Simulation summary

In32 Lu1 O72 Sc15 (P3) | DFT-r2SCAN | magnetic moment 0.00 μB per formula unit
Na1 Rb2 Te4 U1 (P2/m) | r²SCAN+rVV10 | net magnetisation per formula unit 0.00 μB
Co3GaGe2 (P6/mmm) | DFT-r2SCAN | magnetic moment per formula unit 0.00 μB
Ag1 P2 Sb1 Se6 (P21) | r²SCAN+rVV10 | net magnetisation per formula unit 0.00 μB
O5 Te1 Zn2 (C2/c) | DFT-r2SCAN | total spin moment 0.00 μB per formula unit
SmInTeSe (R3m) | DFT-HSE06 (remark: another spin order may be lower) | total magnetic moment per formula unit 5.72 μB
Bi2 O12 Sb2 Ti3 (R3) | DFT-r2SCAN | total spin moment 0.00 μB/formula unit
Bi1 F4 (Cmcm) | r²SCAN+rVV10 | total spin moment 0.00 μB/formula unit